Simulation summary

| formula | symmetry | theory | result |
|---|---|---|---|
| CaPtSn4 | P21/m | DFT-r2SCAN | unit cell volume (Z = 2) 298.4 Å³ |
| RuB | P63/mmc | PBEsol+SOC | unit cell volume 39.79 Å³; number of atoms in the cell 4 |
| C5H8O3S | P-1, No. 2 | r2SCAN+rVV10 | unit cell volume 305.3 Å³; number of atoms in the cell 34 |
| Ga3NiO3 | P321, No. 150 | DFT-r2SCAN | unit cell volume 689.2 Å³; number of formula units Z 9 |
| 6H-ZnS | P63mc, No. 186 | r2SCAN+D3(BJ) | unit cell volume 231.3 Å³; number of formula units Z 6 |
| Ru2VHf3 | P4/mmm, No. 123 | DFT-r2SCAN | unit cell volume 104.7 Å³; number of formula units Z 1 |
| Fe4Si | I4/m, No. 87 | DFT-r2SCAN | unit cell volume 116.1 Å³; number of formula units Z 2; volume per atom 11.61 Å³ |
| Lu5Se4O | I4/mmm | DFT-r2SCAN | unit cell volume (20 atoms) 413.6 Å³ |
| Rh2YCa | P4/mmm, No. 123 | DFT-r2SCAN | unit cell volume (4 atoms) 79.44 Å³; volume per atom 19.86 Å³ |
| CdPd5Se | P4/mmm, No. 123 | DFT-PBEsol | unit cell volume 111.6 Å³; number of formula units Z 1 |
| Sn2Mn3VTa2 | Amm2, No. 38 | PET-OMat-S (machine-learned potential) | unit cell volume (Z = 2) 264.5 Å³ |
| diamond cubic Si | Fd-3m | GFN1-xTB (tight binding) | unit cell volume 175.9 Å³; number of atoms in the cell 8 |